DFT results

compound	space group	functional	result
Hg2 Se1 Te3 Zn2	Pmm2, No. 25	PET-OMat-S (machine-learned potential)	incompressibility 39 GPa
Cu₂Cd Laves phase	P6₃/mmc, No. 194	r²SCAN	atomic volume 14.3 Å³ per atom